La<sub>2</sub>SF<sub>4</sub> (R-3m, rhombohedral) / PBEsol, at the ground state's structure / estimated depth of Ce³⁺'s 5d level below the conduction band -0.05 eV
Sr<sub>2</sub>LaSbO<sub>6</sub> (P2<sub>1</sub>/c, monoclinic) / r2SCAN+U, at the ground state's structure / estimated depth of Ce³⁺'s 5d level below the conduction band 0.06 eV
BaSrSF<sub>2</sub> (I4mm, tetragonal) / r2SCAN+U, at the ground state's structure / estimated depth of Ce³⁺'s 5d level below the conduction band 1.20 eV
Sr<sub>3</sub>LuInO<sub>6</sub> (R-3c, rhombohedral) / PBEsol, at the ground state's structure / estimated depth of Ce³⁺'s 5d level below the conduction band -0.07 eV